| formula | space group | case | functional | remark | result | experiment |
|---|---|---|---|---|---|---|
| a-(SiO2)0.895(Li2O)0.066(B2O3)0.039 | - | - | r²SCAN+rVV10 | a learned potential made the glass | high-frequency dielectric constant ε_∞ 2.18; ε_s 4.56 | - |
| triclinic TaBi3O7 | P-1 | tungsten substitutional on tantalum, site 1b at 0 0 0.5 | r²SCAN with HSE06 band edges | further charges may be stable | N_unpaired (q = +1) 0.00; N_unpaired (q = 0) 1 | - |
| orthorhombic Na2Ca2C3O9 | Amm2 | at 300 K | r2SCAN | - | force from third-order IFCs as % of that from second-order IFCs at classical thermal displacements 14 | - |
| orthorhombic Sn2CdPbSe4 | Pmmm | +3.38% shear strain between [100] and [010] | AM05 | - | energy relative to the unstrained structure 1.275 meV per atom; shearing stress 0.492 GPa | - |
| cubic HoKRb2F6 | - | - | r2SCAN | has imaginary modes; without LO-TO splitting | highest-frequency Γ mode without LO–TO splitting 518 cm⁻¹ | - |
| tetragonal Ga2La3Ge3 | I4cm | - | r2SCAN | - | density of states at the Fermi level 0.48 per eV per atom | - |
| monoclinic CeB4O8H2Cl | Cc | - | r²SCAN+U | - | per-atom electron population of the occupied Ce(5d) states 1.1; cerium 5d band centre (filled states only, valence band top at zero) -4.66 eV; per-atom electron population of the occupied Ce(4f) states 1.1; cerium 4f band centre (filled states only, valence band top at zero) -0.15 eV; per-atom electron population of the occupied H(1s) states 0.4; hydrogen 1s band centre (filled states only, valence band top at zero) -7.99 eV | - |
| tetragonal Pt3RhBa2Ge4 | P-4m2 | - | r2SCAN | - | per-atom electron population of the occupied Ge(4s) states 1.6; mean energy of the filled germanium 4s states measured from the Fermi level -8.72 eV; per-atom electron population of the occupied Ge(4p) states 2.9; mean energy of the filled germanium 4p states measured from the Fermi level -3.40 eV | - |
| scheelite VLuO4 | - | - | r2SCAN | - | energy above the ground-state hull 21 meV per atom; atomisation energy per atom 6.62 eV/atom; crystal density 7.09 g cm⁻³ | VLuO4 (zircon type, I41/amd): density 6.23 g/cm³ |
| orthorhombic Al4GaPAs4 | Imm2 | on the lattice of InAl4PAs4 | PBEsol | - | Hill-averaged shear modulus G_H 40.44 GPa; E_VRH 99.50 GPa; Poisson's ratio (Voigt–Reuss–Hill average) 0.230; v_L (polycrystal) 5.650 km s⁻¹; S-wave velocity of the polycrystalline material 3.345 km s⁻¹ | - |
| tetragonal Mn5B3 | I4/mcm | (1 0 2) surface plane | r2SCAN | - | E_surf 2.4 J/m² | - |
| trigonal Ba2H3Br | P-3m1 | - | r2SCAN | - | energy above the ground-state hull 0.0 meV per atom; atomisation energy per atom 3.23 eV/atom; crystal density 4.53 g cm⁻³ | - |